Crystal & Symmetry & System & Theory & Remark & Result \\
\hline
Hf1 Se3 & P21/m & - & r²SCAN+rVV10 and r²SCAN & - & strongest Raman line 292 cm-1; strongest Raman line percent of area 65; strongest Raman line efficiency 87000 ×10⁻⁹ per cm per sr; total Raman efficiency 130000 ×10⁻⁹ per cm per sr; mean electronic permittivity 9.27 \\
Y4Rh2Zn & P4/mmm & - & r²SCAN & - & unscreened plasma energy of free electrons 4.02 eV; least unscreened plasma energy over polarisations 3.83 eV; lowest plasmon 11.23 eV; plasmonic quality −ε1/ε2 at 633 nm 0.50; sunlight absorbed by an opaque piece 43 %; daylight through a 10 nm film 47 % \\
Cs1 O2 Sm1 & P63/mmc & - & r²SCAN & - & rms displacement along one axis at 298 K (Cs) 0.105 Å; rms displacement along one axis at 298 K (Sm) 0.074 Å; rms displacement along one axis at 298 K (O) 0.089 Å \\
Zn3GaRhO6 & R3m & holes & r²SCAN + SOC & The undoped crystal's own electrons and holes change the coefficient by 10 μV/K or more up to 10¹⁸ per cm³ at 600 K and up to 10¹⁹ at 900 K, and the second set's often at heavier doping and lower temperature too. Those values, of which some even have their sign reversed, hang on the gap, and on giving electrons and holes the same relaxation time. r2SCAN usually makes a gap too narrow. HSE06 gives these bands a gap of 2.30 eV; The holes are so heavy that they may hop rather than move in bands, which the calculation assumes & highest power factor over relaxation time (300 K) 7.2 ×10¹⁰ W/(m K² s); highest power factor over relaxation time (600 K) 13 ×10¹⁰ W/(m K² s); highest power factor over relaxation time (900 K) 18 ×10¹⁰ W/(m K² s) \\
Ga1 Ge1 Hf4 & I422 & - & r²SCAN & - & permittivity at 633 nm (ε1) 4.2; permittivity at 633 nm (ε2) 13 \\
C13H9BrO & P-1 & - & r²SCAN+rVV10 & - & mean Bader charge (C) 0.04 e; mean Bader charge (H) 0.08 e; mean Bader charge (O) -1.18 e; mean Bader charge (Br) -0.09 e \\
Ag1 Sc1 Se2 & P3m1 & - & GGA-PBEsol & - & elastic Debye temperature 209.1 K \\
O3 Pb1 Ti1 & C2/c & Pb self-interstitial & r²SCAN with HSE06 band edges & further charges may be stable & unpaired electrons (charge +4) 0.00; unpaired electrons (charge +3) 1; unpaired electrons (charge +2) 0.00; unpaired electrons (charge +1) 1; unpaired electrons (charge 0) 0.00; unpaired electrons (charge -2) 0.00 \\
B2 H8 Na1 Tl1 & R-3m & - & r²SCAN & - & formation energy -0.2 eV per atom \\
Ca1 O2 V1 & R-3m & - & LAK & not the ground state & magnetic moment 0.8 μB per atom \\
B19 VPt & Pmma & +4.5% uniaxial strain along [001], other dimensions held & PET-OMAD-S (machine-learned potential) & without LO-TO splitting & highest zone-center phonon 233 cm⁻¹ \\
B1 Ba1 F10 P1 & P-62m & - & r²SCAN & - & nearest neighbours (B–F) 1.39 Å; nearest neighbours (P–F) 1.59 Å; nearest neighbours (Ba–F) 2.59 Å \\